Task: estimate the r2SCAN+U result for PtCu₂Ho₂Ba₃O₁₀ (space group C2/m).
Answer: Neel temperature without 4f moments 7.7 K, mean field temperature without 4f moments 12 K, Curie Weiss temperature without 4f moments -11 K, magnon bandwidth 6.6 meV, fastest magnon speed 4.1 km/s and slowest magnon speed 1.7 km/s

Task: estimate the r2SCAN meta-GGA result for Fe₂Sm₂O₃Se₂ (space group I4/mmm).
Answer: Neel temperature without 4f moments 92 K, mean field temperature without 4f moments 251 K, Curie Weiss temperature without 4f moments -81 K, magnon bandwidth 46 meV and fastest magnon speed 12 km/s